Simulation summary

La4InSb2 in I-42d | r2SCAN+rVV10 | bulk modulus B 53 GPa
Hf3Mn2Si4 in C2/m | r2SCAN | bulk modulus B 133 GPa
LaSc2Zn3 in P4/mmm | r2SCAN | bulk modulus B 67 GPa
CsBiS2 in R3m | PET-OMat-S (machine-learned potential) | bulk modulus B 35 GPa
Pt4NiAl4Co in Amm2 | PET-OMat-S (machine-learned potential) | bulk modulus B 180 GPa
Nb2SbS2 in P21/m | r2SCAN | bulk modulus B 74 GPa
Ca3Ga2Al4 in C2/m | r2SCAN | bulk modulus B 50 GPa
MgPd8Ga2 in C2/m | r2SCAN | bulk modulus B 153 GPa